First-principles data

## Ti5MoIr6 [Immm]
r2SCAN results
volume-specific absorption cross-section σ_abs/V of a small sphere in H₂O (400–700 nm): 7.4 μm²/μm³
volume-specific absorption cross-section σ_abs/V of a small sphere in H₂O (700–1350 nm): 2.4 μm²/μm³

## Nb5Pd4P4 [I4/m]
r2SCAN results
volume-specific absorption cross-section σ_abs/V of a small sphere in H₂O (400–700 nm): 12 μm²/μm³
volume-specific absorption cross-section σ_abs/V of a small sphere in H₂O (700–1350 nm): 4.3 μm²/μm³